Simulation summary

- Ti28Au12Si2C21 in P-1: r2SCAN density 8.29 g/cm³, energy above competing phases 18 meV/atom, cohesive energy 6.23 eV/atom, states at Fermi level 0.43 per eV per atom
- BaMnFe3ScO8 in #143: r2SCAN+U density 4.81 g/cm³, energy above competing phases 32 meV/atom
- W2S5O in #12: r2SCAN density 4.176 g/cm³, mean distance to the nearest neighbour 2.108 Å, lattice constant a 8.034 Å, lattice constant b 9.050 Å, lattice constant c 5.952 Å, β of the conventional cell 91.63 °
- Zn3BeSe4 in #215: r2SCAN+rVV10 density 5.15 g/cm³, energy above competing phases 16 meV/atom, cohesive energy 3.31 eV/atom
- CrVO4-type AlPO4: HSE06 density 3.485 g/cm³, mean distance to the nearest neighbour 1.571 Å, lattice constant a 5.096 Å, lattice constant b 7.578 Å, lattice constant c 6.019 Å, mean distance from the P site to its 4 nearest neighbours 1.532 Å; vs experimental value: AlPO4 (hexagonal, P3121): density 2.59 g/cm³ (298 K)
- HfMn2As2 in #139: r2SCAN density 9.878 g/cm³, mean distance to the nearest neighbour 2.429 Å, lattice constant a 3.991 Å, lattice constant c 9.249 Å, mean distance from As to its 5 nearest neighbours 2.308 Å
- ordered InBr0.5Cl0.5 in #38: r2SCAN+rVV10 density 4.82 g/cm³, energy above competing phases 11 meV/atom, cohesive energy 2.89 eV/atom
- Fe14GaGe in #65: r2SCAN density 8.02 g/cm³, energy above competing phases 28 meV/atom, cohesive energy 4.54 eV/atom, states at Fermi level 0.53 per eV per atom